Computed values

Within r2SCAN, Ti2O(PO4)2 (I4/mmm) is found to have a magnetic moment of 0.00 μB/formula unit. GaLaO2 (P21/m, monoclinic) was studied in r2SCAN, where its magnetic moment equals 0.00 μB/formula unit. AlB3C3 (C2/m, monoclinic) was studied in r2SCAN, where its magnetic moment equals 0.00 μB/formula unit. AlGeTe (R-3m) was studied in r2SCAN+rVV10, where its magnetic moment equals 0.00 μB/formula unit. NbRu2HfO8 (P2/m, monoclinic) was studied in LAK (remark: doubtful; another spin order may be lower), where its magnetic moment equals 3.00 μB/formula unit. Within r2SCAN, Na2MoF6 (P-31m) is found to have a magnetic moment of 2.00 μB/formula unit. Within r2SCAN, La10Si8O3 (P6/mmm) is found to have a magnetic moment of 0.00 μB/formula unit. Al4Fe5Si (P4/mmm, tetragonal) was studied in r2SCAN (remark: the magnetic order is undecided), where its magnetic moment equals 2.72 μB/formula unit. Within r2SCAN, Ir3Ba2O10 (C2/m, monoclinic) is found to have a magnetic moment of 0.00 μB/formula unit. Within r2SCAN+rVV10, TcTa2Ti (F-43m, cubic) is found to have a magnetic moment of 0.00 μB/formula unit. Within r2SCAN, Ga2ZnO4 (Pbam, orthorhombic) is found to have a magnetic moment of 0.00 μB/formula unit. Within vdW-DF-cx, In2MgCu2S5 (Cm, monoclinic) is found to have a magnetic moment of 0.00 μB/formula unit. Within rev-vdW-DF2, Pt2MoTe6 (C2/m, monoclinic) (remark: another spin order may be lower) is found to have a magnetic moment of 1.10 μB/formula unit. Within r2SCAN, FeBi2 (I4/mcm) is found to have a magnetic moment of 0.00 μB/formula unit. Within r2SCAN, NaCl-type GdS is found to have a magnetic moment of 0.00 μB/formula unit. Within r2SCAN, CuMg6Li (I4/mmm, tetragonal) is found to have a magnetic moment of 0.00 μB/formula unit. Mg5CoS6 (C2/m) was studied in LDA (remark: another spin order may be lower), where its magnetic moment equals 2.99 μB/formula unit. ZrHf2O5Se (P21/c, monoclinic) was studied in r2SCAN+rVV10, where its magnetic moment equals 0.00 μB/formula unit. Within HISS, Mo2Ag2NiAl3 (P4mm) (remark: another spin order may be lower) is found to have a magnetic moment of 3.03 μB/formula unit. Within r2SCAN+rVV10, Mo3Sn2O8 (R3m, rhombohedral) is found to have a magnetic moment of 0.00 μB/formula unit. ZnB2O4 (P21/c) was studied in r2SCAN, where its magnetic moment equals 0.00 μB/formula unit. Cs2PbSi (I41/a) was studied in HSE06, where its magnetic moment equals 0.00 μB/formula unit. Ni2Cu4CoPt (P4/mmm, tetragonal) was studied in r2SCAN+rVV10 (remark: another spin order may be lower), where its magnetic moment equals 2.93 μB/formula unit. BiIrBa2O6 (P-1, triclinic) was studied in optB86b-vdW (remark: other calculations of this phase find no net moment), where its magnetic moment equals 1.99 μB/formula unit. AlNb12Ge2Sb (Fm-3, cubic) was studied in PBEsol, where its magnetic moment equals 0.00 μB/formula unit. MnFeCaGe2 (I-4m2, tetragonal) was studied in LDA (remark: other calculations of this phase find no net moment), where its magnetic moment equals 2.88 μB/formula unit. Li3PtO4 (P2/c) was studied in r2SCAN, where its magnetic moment equals 0.00 μB/formula unit. Cr3Fe2Se8 (R3m, rhombohedral) was studied in PBEsol (remark: another spin order may be lower), where its magnetic moment equals 6.34 μB/formula unit. Within r2SCAN, Cd3Ca (Pnma, orthorhombic) is found to have a magnetic moment of 0.00 μB/formula unit. Within r2SCAN, NiCoFe (P3m1, trigonal) (remark: another spin order may be lower) is found to have a magnetic moment of 5.21 μB/formula unit. Within r2SCAN+rVV10, GeW17Se36 (P-6m2, hexagonal) (remark: the magnetic order is undecided) is found to have a magnetic moment of 2.00 μB/formula unit. Within r2SCAN, CrSbS3 (Pnma, orthorhombic) is found to have a magnetic moment of 3.0 μB/formula unit.